When Zn (P63/mmc) is measured, the cohesive energy is 131 kJ/mol and the Sommerfeld coefficient is 0.633 mJ/(mol K²). When Zn (hcp, P63/mmc) is measured, the density is 7.14 g/cm³ (293 K). r²SCAN gives Zn (C2/m) a ΔE_hull of 11 meV per atom, a cohesive energy per atom of 1.46 eV/atom, a DOS at EF of 0.19 per eV per atom, a bare Sommerfeld coefficient of 0.45 mJ/(mol K²) and a theoretical density of 7.52 g cm⁻³.

r²SCAN gives ordered RuSn0.5Si0.5 (No. 123) a ΔE_hull of 102 meV per atom, a cohesive energy per atom of 5.42 eV/atom, a DOS at EF of 0.28 per eV per atom, a bare Sommerfeld coefficient of 1.32 mJ/(mol K²), a theoretical density of 10.02 g cm⁻³ and a SOC-corrected formation energy of -0.287 eV/atom.

PBEsol+DMFT predicts that Hf2NTiV (No. 123) has a linear specific heat coefficient γ of 17.000 mJ/(mol K²).

r²SCAN gives Y3Ni2Si4 (C2/m) a ΔE_hull of 62 meV per atom, a cohesive energy per atom of 5.31 eV/atom, a DOS at EF of 0.50 per eV per atom, a bare Sommerfeld coefficient of 10.62 mJ/(mol K²) and a theoretical density of 5.17 g cm⁻³.

r2SCAN+U predicts that CaF5Mo (No. 15) has a 50 K vibrational entropy of 17.5 J/(mol K), a 100 K vibrational entropy of 56.7 J/(mol K), a 200 K vibrational entropy of 129.5 J/(mol K), a 298 K vibrational entropy of 185.5 J/(mol K), a 600 K vibrational entropy of 296.8 J/(mol K) and a 1000 K vibrational entropy of 383.6 J/(mol K).

r²SCAN gives AgAl4Ba2Ge3 (No. 115) a ΔE_hull of 108 meV per atom, a cohesive energy per atom of 3.64 eV/atom, a DOS at EF of 0.29 per eV per atom, a bare Sommerfeld coefficient of 6.8 mJ/(mol K²) and a theoretical density of 5.13 g cm⁻³.

r²SCAN gives AsMgPt5 (No. 123) a ΔE_hull of 0.0 meV per atom, a cohesive energy per atom of 5.24 eV/atom, a DOS at EF of 0.39 per eV per atom, a bare Sommerfeld coefficient of 6.37 mJ/(mol K²), a theoretical density of 16.07 g cm⁻³ and a SOC-corrected formation energy of -0.488 eV/atom.

r²SCAN gives NbO4Sr2 (No. 139) a ΔE_hull of 28 meV per atom, a cohesive energy per atom of 6.10 eV/atom, a DOS at EF of 0.24 per eV per atom, a bare Sommerfeld coefficient of 3.92 mJ/(mol K²) and a theoretical density of 5.40 g cm⁻³.

r2SCAN+rVV10 predicts that BiTeZr3 (No. 11) has a ΔE_hull of 20 meV per atom, a cohesive energy per atom of 5.28 eV/atom, a DOS at EF of 0.57 per eV per atom, a bare Sommerfeld coefficient of 6.70 mJ/(mol K²), a theoretical density of 8.25 g cm⁻³ and a SOC-corrected formation energy of -0.660 eV/atom.

r²SCAN predicts that Ir4Si3Y2Zn (No. 115) has a ΔE_hull of 13 meV per atom, a cohesive energy per atom of 6.26 eV/atom, a DOS at EF of 0.65 per eV per atom, a bare Sommerfeld coefficient of 15.3 mJ/(mol K²), a theoretical density of 10.87 g cm⁻³ and a SOC-corrected formation energy of -1.021 eV/atom.

PBEsol+DMFT gives CoRh (Pnma) a linear specific heat coefficient γ of 18.380 mJ/(mol K²).

r²SCAN predicts that P2PtSr2 (No. 12) has a ΔE_hull of 48 meV per atom, a cohesive energy per atom of 4.42 eV/atom, a DOS at EF of 0.28 per eV per atom, a bare Sommerfeld coefficient of 3.30 mJ/(mol K²), a theoretical density of 6.03 g cm⁻³ and a SOC-corrected formation energy of -1.198 eV/atom.

r2SCAN+rVV10 predicts that a-Si0.68P0.17Al0.15O2.01 (remark: a learned potential made the glass; the cells have voids) has a S_vib(300 K) of 1.71 k_B per atom and a phonon zero-point energy of 104 meV per atom.

r²SCAN gives GaLi2Mg3Pt2 (No. 115) a ΔE_hull of 0.0 meV per atom, a cohesive energy per atom of 3.50 eV/atom, a DOS at EF of 0.32 per eV per atom, a bare Sommerfeld coefficient of 6.16 mJ/(mol K²), a theoretical density of 7.30 g cm⁻³ and a SOC-corrected formation energy of -0.674 eV/atom.

r²SCAN gives Au4Pd7Pt (No. 2) a ΔE_hull of 47 meV per atom, a cohesive energy per atom of 4.04 eV/atom, a DOS at EF of 1.10 per eV per atom, a bare Sommerfeld coefficient of 31.1 mJ/(mol K²), a theoretical density of 15.1 g cm⁻³ and a SOC-corrected formation energy of -0.047 eV/atom.

PBEsol predicts that AgCu (P4/nmm) has a lowest optical-branch frequency at the BZ center (negative for an imaginary mode) of 93.07 1/cm, an average linear CTE at room temperature of 16.32 ppm/K, a Grüneisen parameter at room temperature of 2.336, a heat capacity Cp at room temperature of 49.90 J/(mol K) and an entropy at 298.15 K of 76.20 J/(mol K).